First-principles data

## monoclinic TlTiVF6 (C2/c)
r²SCAN+U results
Vzz at the Tl nucleus: -6.05 ×10²¹ V/m²
EFG asymmetry parameter η at the Tl site: 0.32
Vzz at the Ti nucleus: 8.14 ×10²¹ V/m²
EFG asymmetry parameter η at the Ti site: 0.32
magnitude of the Ti quadrupole coupling constant: 48.6 MHz
highest zero-field quadrupole resonance frequency of the Ti nuclei: 10.3 MHz

## hexagonal Sc4SnC2As (P-6m2)
r²SCAN results
CIE 1976 lightness: 79
redness (a*): -7
CIELAB yellow-blue coordinate b*: 12
CIELAB chroma C*: 14